{"compound": "AlIn2P3", "space_group": "I-4m2", "method": "GFN1-xTB (tight binding)", "unit cell volume (Z = 2) [Å³]": 294.7, "volume per atom [Å³]": 24.56}
{"compound": "ilmenite-type SnMgO3", "space_group": "R-3", "method": "WC", "unit cell volume (hexagonal axes) [Å³]": 349.4, "number of formula units Z": 6}
{"compound": "Ni3Ba2", "space_group": "P-3m1", "method": "r2SCAN+rVV10", "unit cell volume [Å³]": 136.0, "number of atoms in the cell": 5}
{"compound": "VNb", "space_group": "Pm-3m", "method": "PET-OMat-S (machine-learned potential)", "unit cell volume [Å³]": 31.90, "number of atoms in the cell": 2}